DFT results

Within r2SCAN meta-GGA, rhombohedral GeP$_{3}$ (R$\bar{3}$m, No. 166) is found to have a ΔE$_{f}$ of 0.03 eV atom⁻¹.
C8H8Br2CoN4 (I4122) was studied in r2SCAN+rVV10, where its ΔE$_{f}$ equals -0.09 eV atom⁻¹.